* L12 SiNi3: DFT-r2SCAN volume of the unit cell (Z = 1) 41.61 Å³